G0W0 with the Wannier-Mott model (from r2SCAN) predicts that cubic BP (remark: estimated for the indirect exciton, with the direct one at 4.49 eV, and with the binding by the Wannier-Mott model) has a calculated optical gap by G0W0 and the Bethe-Salpeter equation of 2.12 eV. Experiment gives it a band gap of 2.1 eV (zincblende, 300 K). G0W0 with the Wannier-Mott model (from r2SCAN) gives Mg3ZnSe4 (I-42m) (remark: with the binding by the Wannier-Mott model) a calculated optical gap by G0W0 and the Bethe-Salpeter equation of 3.91 eV and an energy of the lowest direct exciton by G0W0 and the Bethe-Salpeter equation of 3.91 eV.